We ran PET-OMat-S+D3(BJ) (machine-learned potential) on As2S3 (arsenic(III) sulfide) [C2/m] and found that its unit cell volume (20 atoms) is 416.0 Å³.
When CuSn [P6/mmm] is calculated with optB86b-vdW, the volume of the unit cell is 116.2 Å³ and the number of formula units Z is 3.
When PtRhCo4Ni2Al8 [I4/mmm] is calculated with DFT (PBE), the cell volume is 396.3 Å³ and the number of formula units Z is 2.
We ran AM05 on YHfNi4Ga2 [P-6m2] and found that its unit cell volume (8 atoms) is 118.4 Å³.
We ran HSEsol on RbAuS [Cmcm] and found that its unit cell volume (Z = 4) is 354.5 Å³.
When K2MoCl6 (potassium hexachloromolybdate(IV)) [Fm-3m] is calculated with MACE-MPA-0 (machine-learned potential), the cell volume (36 atoms) is 1051 Å³.
When SrCuMnF7 [C2] is calculated with PBE+U, the unit cell volume is 532.8 Å³, the number of formula units Z is 4 and the volume per atom is 13.32 Å³.
We ran r²SCAN+U on Ce(OH)2F [P21/m] and found that its unit cell volume is 133.9 Å³ and its number of formula units Z is 2.